HSE06+D3 run on PF3 (Ama2, #40) (remark: without LO-TO splitting) finished: highest optical phonon frequency at Γ = 859 cm^-1